{"compound": "orthorhombic CsNaTiO3", "space_group": "Cmcm", "system": "Al(Ti) defect", "method": "HSE06", "(+/0) charge transition level above the VBM [eV]": 1.06, "(+/0) charge transition level below the CBM [eV]": 4.10, "(0/-) charge transition level above the VBM [eV]": 1.63, "(0/-) charge transition level below the CBM [eV]": 3.53}